{"formula": "Sc3P", "sg": "Pnma, orthorhombic", "xc": "DFT (r2SCAN)", "average partial charge on scandium by Bader partitioning [e]": 0.78, "average partial charge on phosphorus by Bader partitioning [e]": -2.34}